DFT-r2SCAN gives CsZnIrF6 (space group Imma) a magnetic moment of 0.00 μB per formula unit.

r2SCAN+rVV10 predicts that TiICl$_{2}$ (space group C2/m, monoclinic) has a net moment of 1.0 μB/formula unit.

DFT-PBE predicts that Tl$_{4}$GaCl$_{5}$ (space group R-3m, rhombohedral) has a magnetic moment per formula unit of 0.00 μB.

DFT-HSE06 gives ThSb$_{2}$O$_{7}$ (space group Imma, orthorhombic) a total spin moment of 0.00 μB per formula unit.